DFT results

At the r2SCAN+rVV10, harmonic level, Bi2Th3O7Se2 in P-3m1 shows a r2SCAN ratio of the top to the bottom of the first phonon gap (1 if gapless) of 1, a zero-point energy (r2SCAN) of 45.5 meV per atom and a harmonic vibrational entropy at 298 K from r2SCAN of 398 J/(mol K).

As measured, KAlSiO4 (kaliophilite) has a standard entropy of 130 J/(mol K) (298 K). At the r2SCAN+rVV10, harmonic level, KAlSiO₄ in R3̄m shows a r2SCAN ratio of the top to the bottom of the first phonon gap (1 if gapless) of 1.18, a zero-point energy (r2SCAN) of 86.2 meV per atom and a harmonic vibrational entropy at 298 K from r2SCAN of 122.5 J/(mol K).

At the r2SCAN, harmonic level, Pd₂Au in Pnma (element: Au) shows a r2SCAN ratio of the top to the bottom of the first phonon gap (1 if gapless) of 1, a zero-point energy (r2SCAN) of 23.3 meV per atom, a harmonic vibrational entropy at 298 K from r2SCAN of 118.8 J/(mol K), a gold phonon band centre ωav (r2SCAN) of 105 cm^-1, an Au-sublattice mean force constant at the r2SCAN level of 146 N/m and a single-axis r.m.s. atomic displacement √⟨u²⟩ of Au at T = 0 K (r2SCAN meta-GGA) of 0.0311 angstrom.

According to r2SCAN, harmonic, SrNiSi₃ in I4mm (element: Ni) has a r2SCAN ratio of the top to the bottom of the first phonon gap (1 if gapless) of 1.05, a zero-point energy (r2SCAN) of 40.9 meV per atom, a harmonic vibrational entropy at 298 K from r2SCAN of 133.0 J/(mol K), a nickel phonon band centre ωav (r2SCAN) of 200 cm^-1, a Ni-sublattice mean force constant at the r2SCAN level of 153 N/m and a single-axis r.m.s. atomic displacement √⟨u²⟩ of Ni at T = 0 K (r2SCAN meta-GGA) of 0.0405 angstrom.

At the r2SCAN, harmonic level, beryllium silicon nitride (BeSiN₂) in P4̄m2 shows a r2SCAN ratio of the top to the bottom of the first phonon gap (1 if gapless) of 1, a zero-point energy (r2SCAN) of 118.6 meV per atom and a harmonic vibrational entropy at 298 K from r2SCAN of 27.6 J/(mol K).

At the r2SCAN, harmonic level, cubic perovskite cesium cadmium fluoride (CsCdF3) shows a r2SCAN ratio of the top to the bottom of the first phonon gap (1 if gapless) of 1.15, a zero-point energy (r2SCAN) of 32.2 meV per atom, a harmonic vibrational entropy at 298 K from r2SCAN of 175.5 J/(mol K) and a frequency of the octahedral tilting phonon from r2SCAN (imaginary values given as negative) of 93 cm^-1.

At the r2SCAN, harmonic level, TaH in Cccm (element: H) shows a r2SCAN ratio of the top to the bottom of the first phonon gap (1 if gapless) of 5.43, a zero-point energy (r2SCAN) of 136.0 meV per atom, a harmonic vibrational entropy at 298 K from r2SCAN of 38.0 J/(mol K), a harmonic phonon specific heat Cph at 298 K using the r2SCAN functional of 25.8 J/(mol K), a hydrogen phonon band centre ωav (r2SCAN) of 1326 cm^-1 and a single-axis r.m.s. atomic displacement √⟨u²⟩ of H at T = 298 K (r2SCAN meta-GGA) of 0.124 angstrom.

At the r2SCAN, harmonic level, Ba2PtAg in Amm2 shows a r2SCAN ratio of the top to the bottom of the first phonon gap (1 if gapless) of 1, a zero-point energy (r2SCAN) of 12.9 meV per atom and a harmonic vibrational entropy at 298 K from r2SCAN of 216.4 J/(mol K).

According to r2SCAN, harmonic, NaCuSe in P4/nmm (element: Cu) has a r2SCAN ratio of the top to the bottom of the first phonon gap (1 if gapless) of 1, a zero-point energy (r2SCAN) of 23.3 meV per atom, a harmonic vibrational entropy at 298 K from r2SCAN of 123.3 J/(mol K), a copper phonon band centre ωav (r2SCAN) of 81 cm^-1, a Cu-sublattice mean force constant at the r2SCAN level of 31 N/m and a single-axis r.m.s. atomic displacement √⟨u²⟩ of Cu at T = 0 K (r2SCAN meta-GGA) of 0.0649 angstrom.

At the r2SCAN, harmonic level, antiperovskite La₃SnC shows a r2SCAN ratio of the top to the bottom of the first phonon gap (1 if gapless) of 1.13, a zero-point energy (r2SCAN) of 23.5 meV per atom and a harmonic vibrational entropy at 298 K from r2SCAN of 216.5 J/(mol K).

According to r2SCAN+rVV10, harmonic, NaNbO2 in P63/mmc (element: Nb) has a r2SCAN ratio of the top to the bottom of the first phonon gap (1 if gapless) of 1.18, a zero-point energy (r2SCAN) of 68.8 meV per atom, a harmonic vibrational entropy at 298 K from r2SCAN of 63.6 J/(mol K), a harmonic phonon specific heat Cph at 298 K using the r2SCAN functional of 76.0 J/(mol K), a niobium phonon band centre ωav (r2SCAN) of 284 cm^-1 and a single-axis r.m.s. atomic displacement √⟨u²⟩ of Nb at T = 298 K (r2SCAN meta-GGA) of 0.045 angstrom.

According to r2SCAN+rVV10, harmonic, Pb₂Bi₂HgTe₅ in P3̄m1 has a r2SCAN ratio of the top to the bottom of the first phonon gap (1 if gapless) of 1, a zero-point energy (r2SCAN) of 13.3 meV per atom and a harmonic vibrational entropy at 298 K from r2SCAN of 546 J/(mol K).